DFT results

When Mg4ZnSe5 (R3m) is calculated with AMSET without the carriers' screening of phonons (r²SCAN's bands fitted to HSE06's, with spin-orbit coupling), the ratio of POP to total scattering rate for electrons in the pristine crystal at T = 600 K is 95 %, the ratio of the maximum n-type power factor along the best axis to the worst-axis power factor at the same carrier concentration (AMSET, 600 K) is 3.9, the AMSET-calculated best-axis power factor (PF) at 600 K, maximized over electron concentration is 3.3 μW/(cm K²), the σ (AMSET, ne = 10¹⁹ cm⁻³, T = 600 K) is 71 S/cm and the electron drift mobility μ computed using AMSET at a carrier density of 10¹⁹ cm⁻³ and 600 K is 45 cm² V⁻¹ s⁻¹.